Simulation summary

YVS3 (space group Pnma) by r²SCAN shifted to the HSE06 gap → calculated absorption onset energy minus bandgap 0.00 eV, direct optical absorption onset E_onset at 10 μm⁻¹ 1.26 eV, direct optical absorption coefficient α at λ = 589 nm 5.3 per μm, ideal solar conversion efficiency of a 0.5 micron thick PV cell without phonon-assisted absorption 33.0 %
RbUO3Cl (space group P21/m) by HSE06 → high-frequency dielectric constant 3.03, index of refraction (n) 1.74, linear birefringence 0.215, sub-gap reflectivity R 0.073, electronic contribution to the polarizability 12.3 Å³ per formula unit
Li3Cu3Ta2S8 (space group I222) by r²SCAN shifted to the HSE06 gap → direct optical absorption onset E_onset at 1 μm⁻¹ 3.38 eV, calculated absorption onset energy minus bandgap 0.22 eV, direct optical absorption onset E_onset at 10 μm⁻¹ 3.65 eV, direct optical absorption coefficient α at λ = 589 nm 0.00 per μm, ideal solar conversion efficiency of a 0.5 micron thick PV cell without phonon-assisted absorption 2.0 %
Ag2GeTeS2 (space group Cc) by r²SCAN → bulk modulus B 49 GPa
rutile-type PdF2 (space group P42/mnm) by r²SCAN → largest spin magnetic moment in an atom-centered sphere 1.33 μB, splitting between spin-up and spin-down bands averaged over the top 1 eV of filled states 0.067 eV, mean spin-splitting energy over the first 1 eV of the unoccupied bands 0.059 eV, energy by which the best altermagnetic configuration is favored over the best non-altermagnetic one 13 meV per magnetic atom
ScIrPtZn (space group F-43m) by r²SCAN → unscreened Drude plasma energy 3.82 eV, lowest plasmon frequency 13.00 eV, plasmonic figure of merit −ε′/ε″ at 633 nm 0.44, absorptance averaged over the solar spectrum in the opaque limit 37 %, visible light transmission (VLT) through a 10 nm film 31 %, ⟨ε_2^inter⟩ (800–2500 nm) 57
TiTe3 (space group P21/m) by HSE06+D3(BJ) → mean atomic volume 24.7 Å³ per atom
VNi4P16 (space group C2/c) by r²SCAN → orbital-resolved DOS at E_F for V 3d (eV⁻¹ per V atom) 0.54, orbital-resolved DOS at E_F for Ni 3d (eV⁻¹ per Ni atom) 0.47, orbital-resolved DOS at E_F for P 3p (eV⁻¹ per P atom) 0.18
Ag6PtF12 (space group R-3) by r²SCAN → mean atoms-in-molecules (AIM) basin volume for Ag 18.2 Å^3, mean atoms-in-molecules (AIM) basin volume for Pt 12.5 Å^3, mean atoms-in-molecules (AIM) basin volume for F 13.4 Å^3
TlNiTc2O8 (space group C2/m) by r²SCAN+U → NN Tc–O separation 1.72 Å, NN Ni–O separation 2.00 Å, NN Tl–O separation 2.87 Å
K2TlGeBr5 (space group Cmc21) by r²SCAN+rVV10 → hull distance 51 meV atom⁻¹, E_coh per atom 2.99 eV per atom, volumetric mass density 4.30 g/cm³, formation energy per atom including spin-orbit coupling -1.233 eV per atom
ZrNi2In5(100) surface (space group I4/mmm), 6.5 Å thick layer by r²SCAN → electronic DOS in a window of about ±0.2 eV centered on the Fermi energy 0.539 states/eV per atom
WMoSe4 (space group Cmm2), Re on W's site by r²SCAN+rVV10 with HSE06 band edges → PL FWHM (300 K, hole capture, initial charge 0) 0.25 eV
RbLiCrO4 (space group P63) by r²SCAN → high-frequency dielectric constant 2.69, lattice contribution to the static dielectric constant 3.04, index of refraction (n) 1.64, linear birefringence 0.007, sub-gap reflectivity R 0.059, electronic contribution to the polarizability 9.86 Å³ per formula unit
melt-quenched amorphous Fe70B18Mo12 by r²SCAN (remark: a learned potential made the glass) → harmonic specific heat at 100 K 0.213 J g⁻¹ K⁻¹, harmonic specific heat at 150 K 0.303 J g⁻¹ K⁻¹, harmonic specific heat at 200 K 0.357 J g⁻¹ K⁻¹, harmonic specific heat at 250 K 0.390 J g⁻¹ K⁻¹, harmonic specific heat at room temperature 0.412 J g⁻¹ K⁻¹, harmonic specific heat at 400 K 0.436 J g⁻¹ K⁻¹
GaCrS3 (space group C2/c) by r²SCAN → magnetization M 0.00 Bohr magnetons per atom
Ca2PdAu3In2 (space group P3m1) by r²SCAN → mean atomic volume 21.8 Å³ per atom
double perovskite Ba2MgWO6 (space group Fm-3m), substitutional La on the Ba site by HSE06 (remark: further charges may be stable) → (+1/0) level relative to the valence band maximum 3.87 eV, (+1/0) level's depth below the conduction band minimum 0.44 eV
K2AgIrCl6 (space group R-3) by r²SCAN+SOC → magnitude of the valence-band spin splitting 0.00 meV, coefficient α of the SOC-induced valence-band spin splitting 0.00 eV Å, magnitude of the conduction-band spin splitting 0.00 meV, k-linear conduction-band spin-splitting coefficient 0.00 eV Å
MgGeP2 (space group I-42d), substitutional Sb on the Ge site, at the chemical potential limit most favorable to the defect by r²SCAN with HSE06 band edges → defect formation enthalpy with the Fermi energy at midgap 1.12 eV
SrHfO3 (space group R-3c) by DD-RSH-CAM → calculated VBM–CBM gap 6.93 eV [experiment: SrHfO3 (cubic perovskite, Pm-3m): band gap = 6.1 eV]
C16H11ClO (space group P1) by rVV10 → calculated min. direct gap 2.115 eV
Sr4Ir (space group I41/amd) by r²SCAN → orbital-resolved DOS at E_F for Sr 4d (eV⁻¹ per Sr atom) 0.53, orbital-resolved DOS at E_F for Ir 5d (eV⁻¹ per Ir atom) 0.22
Ho2CuB8O16 (space group Pbam) by HSE06 (remark: 4f moments left out) → largest magnitude of the magnetisation integrated over one Cu-centred atomic sphere 0.78 μB